First-principles data

FeCo2Ni9 (P4/mmm) by r2SCAN meta-GGA -> density of states at the Fermi level 0.84 per eV per atom